DFT results

Within DFT-PBEsol, cubic MnNiAgGe in F4̄3m is found to have a unit cell volume of 221.7 Å³, a number of atoms in the cell of 16 and a volume per atom of 13.85 Å³. triclinic Cu₂VS₂ in P1̄ was studied in r2SCAN+rVV10, where its cell volume (40 atoms) equals 601.2 Å³. Within DFT (r2SCAN), monoclinic Fr₂CsK₃Br₆ in C2/m is found to have a cell volume V of 1032 Å³ and a number of formula units Z of 2. Within hybrid DFT (HSE06), CuAl in P4/mmm (remark: doubtful: this method may have relaxed the cell to another structure than the given one) is found to have a unit cell volume (Z = 1) of 26.95 Å³. Within DFT-PBEsol, triclinic Ru₂Rh₄Ni₅ in P1̄ is found to have a unit cell volume of 133.6 Å³ and a number of formula units Z of 1. triclinic Rb₂As₂Se₃S in P1 was studied in r2SCAN+rVV10, where its unit cell volume equals 257.0 Å³ and its number of atoms in the cell equals 8. Y5ZnGa2 in I4/mcm was studied in DFT (r2SCAN), where its unit cell volume (32 atoms) equals 834.6 Å³. trigonal W₃Mo₃Al₂C₄ in P3̄m1 was studied in HISS, where its cell volume V equals 146.0 Å³ and its number of formula units Z equals 1. Within DFT (r2SCAN), Al2InGa3N3Sb3 in P31m is found to have a cell volume (Z = 1) of 239.3 Å³. trigonal Ra₄Mg₄SbP₃H₄ in P3m1 was studied in hybrid DFT (HSE06), where its conventional cell volume equals 379.5 Å³, its number of atoms in the cell equals 16 and its volume per atom equals 23.72 Å³. rhombohedral BaSrCuGa in R3m was studied in DFT-PBEsol, where its conventional cell volume (hexagonal axes) equals 407.2 Å³, its number of formula units Z equals 3 and its volume per atom equals 33.93 Å³. Within SevenNet-0+D3(BJ) (machine-learned potential), tetragonal LaSb₂O₄Br in P4/mmm is found to have a unit-cell volume (Z = 1) of 136.5 Å³ and a volume per atom of 17.06 Å³.